Simulation summary

Calculations on Cd8Se3Te5 (P3m1) with revPBE0 yield a calculated bandgap of 1.8 eV.